| Crystal | Symmetry | System | Functional | Remark | Defect formation energy E^f for a mid-gap Fermi level [eV] |
|---|---|---|---|---|---|
| K₃MnCrO₈ | R3m, rhombohedral | substitutional F impurity at the O site (F(O)), 3a site at x = 0, y = 0, z = 0.87, in equilibrium with the competing phases the host would decompose into | r²SCAN with HSE06 band edges | further charges may be stable | 0.10 |
| ordered InAs₀.₅P₀.₅ | P-4m2, tetragonal | substitutional O impurity at the P site (O(P)), in the growth environment that most promotes this defect | r²SCAN+rVV10 with HSE06 band edges | - | 1.51 |
| LaHPo | P-6m2, hexagonal | substitutional vanadium impurity at the La site, in the growth environment that most promotes this defect | r²SCAN with HSE06 band edges | - | 2.88 |
| ordered Mg₀.₅Cd₀.₅SnAs₂ | I-4, tetragonal | antisite Mg on the Sn sublattice (Mg(Sn)), 2b position, fractional coordinates 0, 0, 0.5, optimal growth conditions for forming the defect | r²SCAN+rVV10 with HSE06 band edges | further charges may be stable | 1.55 |
| IrSiS | P2₁/c, monoclinic | substitutional O impurity at the S site (O(S)), in the growth environment that most promotes this defect | r²SCAN with HSE06 band edges | further charges may be stable | 2.84 |
| columbite magnesium niobate | - | O self-interstitial (Oᵢ), in the growth environment that most promotes this defect | r²SCAN with HSE06 band edges | - | 2.71 |
| FeSi-type RuSi | P213 | interstitial H, in the growth that favours it most | r²SCAN with HSE06 band edges | further charges may be stable | 1.48 |
| iron trialuminide | P4₂/mnm, tetragonal | Al monovacancy (V(Al)), growth environment most conducive to this defect, lattice site 4c (0, 0.5, 0) | r²SCAN with HSE06 band edges | further charges may be stable | 2.72 |